According to r2SCAN+rVV10, non-crystalline Hf0.54Al0.23Si0.23O0.75N0.75 (remark: a learned potential made the glass; this method failed its lab check; its conductivities tend to be low) has a κ_AF at 600 K of 0.911 W/m-K.
At the r2SCAN+rVV10 level, non-crystalline In17Ge22Te61 (at.%) (remark: a learned potential made the glass; this method failed its lab check; its conductivities tend to be low) shows a κ_AF at 600 K of 0.144 W/m-K.
At the r2SCAN+rVV10 level, non-crystalline Hf0.6Y0.3Al0.1O0.72N0.72 (remark: a learned potential made the glass; this method failed its lab check; its conductivities tend to be low) shows a κ_AF at 600 K of 0.904 W/m-K.
At the r2SCAN+rVV10 level, non-crystalline Si67N33 (density 2.327 g/cm³) (remark: a learned potential made the glass; this method failed its lab check; its conductivities tend to be low) shows a κ_AF at 100 K of 0.415 W/m-K, a κ_AF at 150 K of 0.590 W/m-K, a κ_AF at 200 K of 0.702 W/m-K, a κ_AF at 250 K of 0.774 W/m-K, a κ_AF at 400 K of 0.880 W/m-K and a κ_AF at 500 K of 0.911 W/m-K.
At the r2SCAN+rVV10 level, non-crystalline Ge18As32Se31S19 (at.%) (remark: a learned potential made the glass; this method failed its lab check; its conductivities tend to be low) shows a κ_AF at 100 K of 0.142 W/m-K, a κ_AF at 150 K of 0.152 W/m-K, a κ_AF at 200 K of 0.156 W/m-K, a κ_AF at 250 K of 0.158 W/m-K, a κ_AF at 400 K of 0.161 W/m-K and a κ_AF at 500 K of 0.161 W/m-K.
According to r2SCAN+rVV10, non-crystalline In11Ge44Te18Se27 (at.%) (remark: a learned potential made the glass; this method failed its lab check; its conductivities tend to be low) has a κ_AF at 100 K of 0.175 W/m-K, a κ_AF at 150 K of 0.186 W/m-K, a κ_AF at 200 K of 0.191 W/m-K, a κ_AF at 250 K of 0.193 W/m-K, a κ_AF at 400 K of 0.196 W/m-K and a κ_AF at 500 K of 0.196 W/m-K.
According to r2SCAN+rVV10, non-crystalline Si16Sb12Te49S23 (at.%) (remark: a learned potential made the glass; this method failed its lab check; its conductivities tend to be low) has a κ_AF at 100 K of 0.109 W/m-K, a κ_AF at 150 K of 0.114 W/m-K, a κ_AF at 200 K of 0.116 W/m-K, a κ_AF at 250 K of 0.117 W/m-K, a κ_AF at 400 K of 0.119 W/m-K and a κ_AF at 500 K of 0.119 W/m-K.
At the r2SCAN+rVV10 level, non-crystalline ZnO-In2O3 (molar ratio 77.3:22.7) (remark: a learned potential made the glass; this method failed its lab check; its conductivities tend to be low) shows a κ_AF at 100 K of 0.451 W/m-K, a κ_AF at 150 K of 0.574 W/m-K, a κ_AF at 200 K of 0.656 W/m-K, a κ_AF at 250 K of 0.710 W/m-K, a κ_AF at 400 K of 0.791 W/m-K and a κ_AF at 500 K of 0.815 W/m-K.
At the r2SCAN+rVV10 level, amorphous Ta37Hf35Ge22W6 oxide (remark: a learned potential made the glass; this method failed its lab check; its conductivities tend to be low) shows a κ_AF at 600 K of 0.756 W/m-K.
At the r2SCAN+rVV10 level, amorphous Ga50Zn27In23 oxide (remark: a learned potential made the glass; this method failed its lab check; its conductivities tend to be low) shows a κ_AF at 600 K of 0.905 W/m-K.
At the r2SCAN+rVV10 level, amorphous Si90Mg10 oxynitride with 16% N (remark: a learned potential made the glass; this method failed its lab check; its conductivities tend to be low) shows a κ_AF at 600 K of 1.28 W/m-K.
According to r2SCAN+rVV10, amorphous Si oxynitride with 51% N (remark: a learned potential made the glass; this method failed its lab check; its conductivities tend to be low) has a κ_AF at 600 K of 1.41 W/m-K.